Computed values

With DFT-r2SCAN, we obtain for V4CuGaC2 (P-6m2) (remark: metallic, and in good metals electrons carry most of the heat) a bulk over shear modulus of 1.93, a longitudinal sound speed of 7.05 km/s, a transverse sound speed of 3.90 km/s, a mean sound speed of 4.34 km/s, a Debye temperature of 572 K and a minimum lattice thermal conductivity of 1.6 W/(m K).
With DFT-r2SCAN, we obtain for Ti3SnO (Cmcm, No. 63) (remark: metallic, and in good metals electrons carry most of the heat) a bulk over shear modulus of 3.02, a longitudinal sound speed of 5.80 km/s, a transverse sound speed of 2.78 km/s, a mean sound speed of 3.13 km/s, a Debye temperature of 379 K and a minimum lattice thermal conductivity of 1.0 W/(m K).